Simulation summary

crystal  symmetry  functional  result  observed
melilite-type Sr2MnGe2O7  -  r2SCAN+U  mh* (∥ c) 32 m0  -
Na3Bi2MnSe6  P-1  r2SCAN+rVV10  hole effective mass along a direction 21° from [1−10] 0.69 m0; hole effective mass along a direction 13° from [111] 1.0 m0; hole effective mass along a direction 18° from [01−1] 1.5 m0  -
Cs4Rb3KH8  R-3m, rhombohedral  r2SCAN+rVV10  hole effective mass mh* in the (001) plane 1.1 m0; mh* (∥ c) 0.87 m0  -
KBa2IO6  R-3, rhombohedral  DFT-r2SCAN  hole effective mass mh* in the (001) plane 4.3 m0; mh* (∥ c) 4.0 m0  -
KBaBi  P63/mmc, hexagonal  r2SCAN+rVV10  hole effective mass mh* in the (001) plane 0.39 m0; mh* (∥ c) 0.074 m0  -
MoSeCl3  C2/c, monoclinic  r2SCAN+U+rVV10  effective mass of holes at 19° to the c-axis 5.9 m0; effective mass of holes at 19° to the bc-plane normal 11 m0; hole effective mass along the b axis 19 m0  -
K3InF4  Pmn21, orthorhombic  DFT-r2SCAN  mh* (∥ c) 0.92 m0; hole effective mass along the b axis 1.1 m0; hole effective mass along the a axis 26 m0  -
Te3SeO8  P-1, triclinic  r2SCAN+rVV10  effective mass of holes at 37° to the bc-plane normal 1.9 m0; effective mass of holes at 23° to the ac-plane normal 2.6 m0; effective mass of holes at 43° to the c-axis 5.0 m0  -
YSc3Se6  P21/m, monoclinic  DFT-r2SCAN  hole effective mass at 18° from the a axis 0.35 m0; hole effective mass along the b axis 1.9 m0; hole effective mass at 18° from the c* axis 2.1 m0  -
PbMn5Br12  C2/m, monoclinic  r2SCAN+U+rVV10  hole effective mass at 2° from the a axis 2.3 m0; hole effective mass along the b axis 2.3 m0; hole effective mass at 2° from the c* axis 16 m0  -
lead caproate  P-1, triclinic  r2SCAN+rVV10  hole effective mass along the b axis 1.1 m0; hole effective mass along the a axis 32 m0  -
zinc monosulfide  P3m1, trigonal  DFT-r2SCAN  hole effective mass mh* in the (001) plane 1.1 m0; mh* (∥ c) 3.3 m0  ZnS (hexagonal): hole mass 1.4 m_e (along c, heavy hole); ZnS (phase not stated): hole mass 0.49 m_e (in the basal plane)
KTlZrS3  P21/m, monoclinic  r2SCAN+rVV10  hole effective mass at 4° from the a axis 0.26 m0; hole effective mass along the b axis 2.3 m0; hole effective mass at 4° from the c* axis 5.3 m0  -
Cs2RbSrBr5  Immm, orthorhombic  r2SCAN+rVV10  hole effective mass along the b axis 0.64 m0; hole effective mass along the a axis 34 m0  -
double perovskite La2NiPtO6  -  r2SCAN+U  hole effective mass along the b axis 2.3 m0; hole effective mass at 23° from the a axis 2.6 m0; hole effective mass at 23° from the c* axis 3.2 m0  -
SrGeN2  I-42d, tetragonal  DFT-r2SCAN  hole effective mass mh* in the (001) plane 2.9 m0; mh* (∥ c) 0.72 m0  -
Mg5NpN5  C2/m, monoclinic  DFT-r2SCAN  hole effective mass along a direction 17° from [101] 1.4 m0; hole effective mass along the b axis 1.5 m0; hole effective mass along a direction 11° from [10−1] 1.9 m0  -
BaLaFeO4  Pnma, orthorhombic  r2SCAN+U  hole effective mass along the b axis 2.1 m0; hole effective mass along the a axis 2.7 m0; mh* (∥ c) 39 m0  -
SrHf4(AsO4)6  R-3, rhombohedral  DFT-r2SCAN  hole effective mass mh* in the (001) plane 35 m0; mh* (∥ c) 21 m0  -
ErZnAsO  P4/nmm, tetragonal  DFT-r2SCAN  hole effective mass mh* in the (001) plane 0.28 m0; mh* (∥ c) 1.9 m0  -
AgInCl5  C2/c, monoclinic  r2SCAN+rVV10  hole effective mass along the b axis 6.1 m0; hole effective mass along a direction 14° from [10−1] 18 m0; hole effective mass along a direction 7° from [101] 27 m0  -
CsCu2ICl2  P21/m  r2SCAN+rVV10  effective mass of holes at 3° to the c-axis 2.6 m0; hole effective mass along the b axis 3.7 m0; effective mass of holes at 3° to the bc-plane normal 27 m0  -
Rb2MnCrS4  Fddd, orthorhombic  r2SCAN+rVV10  hole effective mass along the a axis 1.6 m0; mh* (∥ c) 5.0 m0; hole effective mass along the b axis 6.7 m0  -
Zn2Ge2AsP3  C2, monoclinic  DFT-r2SCAN  effective mass of holes at 26° to the bc-plane normal 0.32 m0; hole effective mass along the b axis 0.38 m0; effective mass of holes at 26° to the c-axis 0.41 m0  -